Computed values

Ra2TeS (space group R-3m, No. 166) by r2SCAN+rVV10 -> abs(CQ) for S 1.29 MHz, highest ν_NQR(S) 0.646 MHz
Co3Nb2Ge (space group P63/mmc, No. 194) by r²SCAN -> average net Bader charge per Nb atom 0.90 e, average net Bader charge per Co atom -0.36 e, average net Bader charge per Ge atom -0.72 e
In2PdBa2 (space group C2/m, No. 12) by r²SCAN -> elastic stiffness constant C44 14.7 GPa, elastic stiffness constant C55 16.2 GPa, elastic stiffness constant C66 8.6 GPa, elastic stiffness constant C15 -0.3 GPa, elastic stiffness constant C25 5.2 GPa, elastic stiffness constant C35 -1.5 GPa
CoNdSi (space group P4/nmm, No. 129) by r2SCAN+rVV10 (remark: 4f levels left out) -> calculated VBM–CBM gap 0.00 eV
AuRh5Hf2 (space group Pbam, No. 55) by r²SCAN -> Hf 5d orbital occupancy per atom 2.9, DOS-weighted average of E − EF over occupied Hf 5d states -2.98 eV, Rh 4d orbital occupancy per atom 8.3, DOS-weighted average of E − EF over occupied Rh 4d states -2.57 eV, Au 5d orbital occupancy per atom 9.5, DOS-weighted average of E − EF over occupied Au 5d states -5.31 eV
Sc2MnSnC (space group P4/mmm) by r²SCAN -> mean Sc Bader volume 11.0 Å³, mean Mn Bader volume 14.4 Å³, mean Sn Bader volume 33.7 Å³, mean C Bader volume 15.3 Å³
CuNi6Ge (space group P-6m2, No. 187), +2% uniaxial strain along [1-100] by r²SCAN -> mean density of states in a window of roughly ±0.2 eV centred on EF 0.941 states/eV per atom, near-EF spin polarization -60.13 %, maximum site-projected spin moment 0.438 Bohr magnetons
C6H18AsCl2NSi2 (space group P-1, No. 2) by r2SCAN+SOC -> VB spin splitting 0.00 meV, spin-splitting coefficient αVB 0.00 eV Å, energy separation of the spin-split conduction bands 0.00 meV, spin-splitting strength α in the conduction band 0.00 eV Å
NdMoBO6 (space group P21/c) by HSE -> high-frequency dielectric constant 3.68, real part of the refractive index 1.92, birefringence δ 0.042, reflectance R (hν < Eg) 0.099, electronic polarizability αe 12.7 Å³ per formula unit
Al2Nb2Hf (space group P4/mbm, No. 127) by r²SCAN -> Hf 5d partial density of states at the Fermi level per eV per Hf atom 0.61, Nb 4d partial density of states at the Fermi level per eV per Nb atom 0.89, Al 3p partial density of states at the Fermi level per eV per Al atom 0.094
Pt2TiS2Se4 (space group P3m1, No. 156), at 4 GPa by r2SCAN+D3(BJ) -> mean density of states in a window of roughly ±0.2 eV centred on EF 0.225 states/eV per atom
monoclinic NaSbS2 (space group C2/c, No. 15) by r²SCAN -> formation energy per atom -0.81 eV atom⁻¹
Ta2TiYO8 (space group I-4, No. 82) by r²SCAN -> average electron effective mass 3.22 m_0
Sm4N2S3 (space group C2/m, No. 12) by r²SCAN -> dimensionless Fröhlich coupling strength for electrons 2.14, electron polaron stabilization energy 103 meV, e⁻ polaron eff. mass 1.9 m_0, Frohlich coupling strength for holes 1.65, binding energy of the hole polaron 80 meV, h⁺ polaron eff. mass 1.1 m_0
Zn7Au2Sc3 (space group R-3m, No. 166) by r²SCAN -> density of states at the Fermi level with spin-orbit coupling 0.65 per eV per atom
ZnC4H2O4(H2O)2 bilayer by r2SCAN+rVV10 -> work of adhesion 0.613 J/m^2, interfacial shear stiffness 52.9 GPa/nm, interlayer distance between facing atomic planes 0.702 Å
Bi9Cu2Li (space group P3m1, No. 156) by r2SCAN+rVV10 -> net magnetization 0.00 μ_B/atom
C12H12N2O7 (space group P21212, No. 18) by r2SCAN+rVV10 -> me*[100] 1.7 m_0, electron effective mass me* along the c direction 2.1 m_0, effective mass of electrons along the crystallographic b axis 37 m_0
V2Se (space group C2/m, No. 12) by r²SCAN -> electronic DOS at the Fermi energy 0.50 per eV per atom
Mn7Cr2Nb3 (space group R-3m, No. 166) by r2SCAN+SOC -> MAE density -1.33 MJ/m³, MAE -0.16 meV per magnetic atom, spin magnetisation 0.57 T
W5Ta4 (space group I4/mmm, No. 139) by r²SCAN -> mean density of states in a window of roughly ±0.4 eV centred on EF 0.670 states/eV per atom
CuAg2FeO4 (space group P2/m, No. 10) by GGA-PBEsol -> net magnetization 0.14 μ_B/atom
Ru2MoV3 (space group P4/mmm, No. 123) by r2SCAN+SOC -> spin magnetisation 0.10 T
AlTa4B (space group P4/mcc, No. 124) by r²SCAN -> CIE L* 79, CIELAB a* -1, CIELAB yellow-blue coordinate b* 4, C* value in CIELAB color space 4
Ag6PF12 (space group R-3, No. 148) by r²SCAN (remark: elastically unstable) -> elastic stiffness constant C15 1.4 GPa
trigonal Fe3B7O13F boracite by r2SCAN+U -> electric field gradient Vzz at Fe 20.5 ×10²¹ V/m², EFG asymmetry parameter η at the Fe site 0.25, electric field gradient Vzz at F -6.12 ×10²¹ V/m², EFG asymmetry parameter η at the F site 0.02
Nb4InSnC2 (space group P-6m2) by r²SCAN -> absorption cross section per unit volume of a small sphere in water from 400 to 700 nm 13 μm²/μm³, absorption cross section per unit volume of a small sphere in water from 700 to 1350 nm 6.4 μm²/μm³
In2RhZr6 (space group P-62m, No. 189) by r²SCAN -> bulk modulus −V(∂P/∂V) 107 GPa
SrAu2Ga2Sn (space group P-3m1) by r²SCAN -> mean Sr Bader volume 19.4 Å³, mean Au Bader volume 27.6 Å³, mean Ga Bader volume 19.4 Å³, mean Sn Bader volume 22.3 Å³
Ca2P2S6 (space group P21/c, No. 14), hydrogen in an interstitial position (H(i)), in the growth that favours it most by r2SCAN with HSE06 band edges (remark: further charges may be stable) -> E_form at the VBM (q = +1) -0.36 eV, E_form at the VBM (q = 0) 2.29 eV, E_form at the VBM (q = -1) 4.31 eV
Al2Te3 (space group P21/c) by HSE -> calculated single-layer band gap 2.53 eV
Bi3LaTe6 (space group P21/m, No. 11), tellurium on the bismuth site (Te(Bi)), site 2e at 0.96 0.25 0.7 by r2SCAN+rVV10 with HSE06 band edges -> unpaired-spin count for q = +1 0.00, unpaired-spin count for q = 0 1, unpaired-spin count for q = -1 0.00